Calculated properties

C20H6F8N6O6 in P-1, No. 2 by r2SCAN+rVV10 -> energy above the hull (EAH) 334 meV/atom, E_coh per atom 5.31 eV atom⁻¹, ρ 1.98 g/cm3
Cs2ThBr6 in P-3m1, No. 164 by r2SCAN+rVV10 -> energy above the hull (EAH) 0.0 meV/atom, E_coh per atom 3.95 eV atom⁻¹, ρ 4.79 g/cm3, formation energy with SOC -2.086 eV atom⁻¹
Tl2VCl6 in I4/mmm, No. 139 by r2SCAN+U+rVV10 -> energy above the hull (EAH) 0.0 meV/atom, ρ 4.97 g/cm3
Pa2Am4O11 in C2, No. 5 by r2SCAN -> energy above the hull (EAH) 37 meV/atom, E_coh per atom 6.71 eV atom⁻¹, ρ 10.95 g/cm3, formation energy with SOC -3.629 eV atom⁻¹